1. orthorhombic ZrCoTlF7 [Cmcm]: PBE+U cell volume (Z = 4) 603.2 Å³
2. monoclinic SnAu2MgSSe3 [Cm]: GGA-PBEsol cell volume 404.9 Å³, number of atoms in the cell 16
3. rhombohedral Hf3Dy5N8 [R-3m]: r²SCAN cell volume (hexagonal axes) 635.0 Å³, number of atoms in the cell 48
4. trigonal Mg2BaN2 [P-3m1]: SCAN cell volume 78.94 Å³, number of formula units Z 1